First-principles data

Rh2LaSi2 in I4/mmm, tetragonal / DFT (r2SCAN) / electronic DOS at the Fermi energy 0.50 per eV per atom
Sr2SH2 in I4/mmm, tetragonal / DFT-PBEsol / static relative permittivity 12.8
Bi2FeZr3Hf3 in P-62m, hexagonal / DFT (r2SCAN) (remark: metallic, and in good metals electrons carry most of the heat) / ratio of bulk to shear moduli (K/G) 1.84 / speed of sound (longitudinal) 4.21 km s⁻¹ / transverse wave speed cT 2.37 km s⁻¹ / Debye sound velocity vD 2.63 km s⁻¹ / Debye temperature θD 280 K / minimum lattice thermal conductivity 0.64 W m⁻¹ K⁻¹
Pb3W4La2SiC2 in I4mm, tetragonal / MACE-MPA-0 (machine-learned potential) / elastic constant C44 42.27 GPa / highest Γ-point phonon frequency of the simulation cell 655.8 cm^-1 / Poisson's ratio νH in the Hill approximation 0.312 / isotropic aggregate VP 3.988 km s⁻¹ / aggregate shear-wave velocity VS 2.085 km s⁻¹ / Debye temperature derived from elastic moduli 256.2 K
Cu2SrBaGe2 in P-3m1, trigonal / DFT (r2SCAN) / zz component of the Ge electric-field-gradient tensor in its principal axis system -4.22 ×10²¹ V/m² / (Vxx − Vyy)/Vzz at the Ge site 0.00 / magnitude of the Ge quadrupole coupling constant 20.0 MHz / Ge NQR frequency ν_NQR (highest line) 3.33 MHz
CdCo3N in Pm-3m, cubic, substitutional oxygen on the nitrogen site, doped with 25% oxygen / DFT (LDA) / DOS within ~0.4 eV of EF 1.162 states/eV per atom / spin polarization near the Fermi level -43.64 % / net spin magnetisation per cell 11.84 μB / maximum local spin moment 1.031 μB
SbNO in I212121 / PET-OMAD-S (machine-learned potential) / VRH shear modulus G 11.49 GPa / Young's modulus E in the Hill approximation 29.24 GPa / Poisson's ratio νH in the Hill approximation 0.273 / isotropic aggregate VP 2.964 km s⁻¹ / aggregate shear-wave velocity VS 1.657 km s⁻¹ / Debye temperature derived from elastic moduli 202.1 K
gallium phosphide (GaP), substitutional sulfur on the phosphorus site neighboring substitutional sulfur on the phosphorus site / DFT (r2SCAN) / lowest calculated energy vs. the NN pair (charge +2, separation 5.45 Å) -0.10 eV